{"compound": "Mo3Ag", "space_group": "P2/m", "method": "PBEsol", "cell volume V [Å³]": 62.62, "number of atoms in the cell": 4, "volume per atom [Å³]": 15.66}
{"compound": "K2TlVS4", "space_group": "I-42m", "method": "r2SCAN", "unit cell volume (Z = 2) [Å³]": 441.8}